With r2SCAN meta-GGA, we obtain for La4PdCu3 (space group Pmm2) (remark: metallic, and in good metals electrons carry most of the heat) a Pugh's ductility index (B/G) of 5.47, a longitudinal sound velocity of 3.08 km/s, a sound velocity vT (shear mode) of 1.18 km/s, a mean acoustic wave velocity of 1.34 km/s, a characteristic Debye temperature Θ of 136 K and a minimum lattice thermal conductivity of 0.35 W/m-K.

Calculations on an As-on-Al antisite defect in AlIn3As4 (space group P-43m) with DD-RSH-CAM yield a spectral width of the emission at T = 300 K (e⁻ capture, initial q = +2) of 0.23 eV.

In experiments on BaO (rock salt, Fm-3m), the formation enthalpy is -133 kcal/mol, or -2.88 eV/atom. Calculations on B8 barium monoxide with r2SCAN meta-GGA yield an E_f of -2.64 eV/atom.

Calculations on TeSe2 (space group C2) (at 300 K) with r2SCAN+rVV10 yield a median mean free path of heat-carrying phonons of 18 nm, a median speed of heat-carrying phonons of 1.8 km/s and a κ-weighted median phonon relaxation time of 9.8 ps.

Calculations on K2RbF3 (space group Immm) with HISS yield a calculated band-gap energy of 8.22 eV.

With the study of a defect in HSE06 (with r2SCAN's lattice and size correction), we obtain for P-site O in SnBe2SiP4 (space group I-4) a defect acceptor ionization energy EA − EV calculated with HSE06 of 1.09 eV, a HSE06 trap depth of the deepest defect level, relative to the nearest band edge of 0.81 eV and an oxygen donor binding energy below the conduction band edge with the HSE06 hybrid functional of 0.83 eV.

With r2SCAN with HSE06 band edges, we obtain for F on O's site in Sr6Y2Ga4O15 (space group C2) (site 4c at 0.07 0.64 0.69, in the growth that favours it most) a defect formation enthalpy with the Fermi energy at midgap of -0.17 eV.

Calculations on EuPd2P2 (space group I4/mmm) with r2SCAN meta-GGA yield an average Eu Bader charge of 1.42 e, an average Pd Bader charge of -0.23 e and an average P Bader charge of -0.48 e.

With r2SCAN meta-GGA, we obtain for PuPtSrO6 (space group P-31c) a magnetization of 0.17 T.

Calculations on the (101) surface plane of InSc3S (space group Pnma) (2 Sc termination above S) with r2SCAN meta-GGA yield an E_vac − EF of 3.36 eV.

Calculations on SiSn (space group P6_3mc) ((0001) plane strained biaxially by +1%) with DFT (PBEsol) yield a lowest ω_opt(Γ) (< 0 if imaginary) of 46.33 cm^-1.

With HSE06+D3(BJ), we obtain for a 2D form of rhombohedral chromium(III) iodide (thickness 1 layer) a net spin moment of 0.75 Bohr magnetons per atom.

Calculations on Al2Ga5Sc5 (space group C2/m) with r2SCAN meta-GGA yield a rigidity modulus of 54.5 GPa, a modulus of elasticity in tension of 134 GPa, a Poisson's coefficient ν of 0.23, a calculated density of 4.68 g/cm3, a bulk modulus of 81.4 GPa and an A^U of 1.2.

With r2SCAN+U, we obtain for Fe2Na8O7 (space group P2_1/c) a Fe–O nearest-neighbor distance of 1.87 angstrom and a Na–O nearest-neighbor distance of 2.20 angstrom.

With r2SCAN meta-GGA, we obtain for GaNi16Sr2 (space group R3m) a plasma energy of 2.88 eV, an RMS Fermi velocity of 2.00 ×10⁵ m/s, a bulk resistivity × electron mean free path of 17.3 ×10⁻¹⁶ Ω m², a lowest Drude plasma frequency of 2.60 eV, a max. plasma freq. of 3.02 eV and a ρλ product along the best axis of 15.7 ×10⁻¹⁶ Ω m².

Calculations on the O self-interstitial in zinc aluminate spinel (space group Fd-3m) with r2SCAN with HSE06 band edges yield a zero-phonon energy for electron capture at a centre of charge -1 of 1.47 eV, an average phonon energy for electron capture in charge state -1 of 78 meV and a classical barrier for nonradiative electron capture in the -1 charge state of 0.00 eV.

With r2SCAN meta-GGA, we obtain for GaPd7P2 (space group I4/mmm) an average Bader volume per Pd atom of 15.9 Å3, an average Bader volume per Ga atom of 12.5 Å3 and an average Bader volume per P atom of 12.7 Å3.

With r2SCAN meta-GGA, we obtain for Al5Zn2Ca (space group Immm) an E_f of -0.16 eV/atom.

With r2SCAN meta-GGA, we obtain for Ga2Au2Ba3 (space group Immm) a PDOS(EF) of barium 5d orbitals per eV per atom of Ba of 0.63, a PDOS(EF) of gold 5d orbitals per eV per atom of Au of 0.046, a PDOS(EF) of gallium 4s orbitals per eV per atom of Ga of 0.036 and a PDOS(EF) of gallium 4p orbitals per eV per atom of Ga of 0.49.

With r2SCAN meta-GGA, we obtain for ZnNi3Si5 (space group C2/c) an optical dielectric constant (real part, 633 nm) of 4.7 and an ε2 at 633 nm of 8.0.

With r2SCAN meta-GGA, we obtain for Pd5PtSb2 (space group Pbam) a (ρλ)_max (worst transport axis) of 14.1 ×10⁻¹⁶ Ω m².

With r2SCAN meta-GGA, we obtain for GaInN2 (space group Pmc2_1) a dE_g/dP of 26.2 meV/GPa, a calculated V(dE_g/dV) of -4.31 eV, a calculated direct-gap volume deformation potential aV of -4.31 eV and a bulk modulus of 165 GPa.

Calculations on Sc2CuGa3 (space group Fmmm) with r2SCAN meta-GGA yield a Cu–Ga nearest-neighbor distance of 2.40 angstrom and a Sc–Ga nearest-neighbor distance of 2.92 angstrom.

With r2SCAN meta-GGA, we obtain for Ti3Sc (space group Cmcm) an E_f of 0.05 eV/atom.